Simulation summary

formula  space group  functional  result
Ca₂AgSbS₄  #10  DFT (PBEsol)  cell volume 173.0 Å³; number of atoms in the cell 8
Nb₂Rh  #69  DFT (r2SCAN)  unit cell volume 198.3 Å³; number of formula units Z 4
LaLuS₂  #123  hybrid DFT (HSE06)  cell volume (Z = 1) 90.03 Å³
ZrS₂  #60  DFT (PBE)  unit cell volume (Z = 12) 812.0 Å³
Rb3Ag3P2  R-3m  r2SCAN+rVV10  cell volume (hexagonal axes, Z = 3) 669.1 Å³
Ti  P6/mmm  vdW-DF  unit cell volume 52.78 Å³; number of atoms in the cell 3; volume per atom 17.59 Å³
LaI₃  #148  PBE+D3(BJ)  unit-cell volume (hexagonal axes, Z = 6) 1107 Å³
Li₂MgSiO₄  #82  DFT (r2SCAN)  unit cell volume 164.2 Å³; number of formula units Z 2
Ba₂HFBr₂  #115  hybrid DFT (HSE06)  conventional cell volume 153.3 Å³; number of formula units Z 1
Sc2RuAgC  P4/mmm  DFT (r2SCAN)  cell volume V (Z = 1) 81.16 Å³; volume per atom 16.23 Å³
Sr₃Ca₂ZnN₃Cl₃  #8  vdW-DF-cx  cell volume 477.7 Å³; number of atoms in the cell 24
Ta₄VCN₄  #156  DFT (r2SCAN)  unit cell volume (10 atoms) 105.0 Å³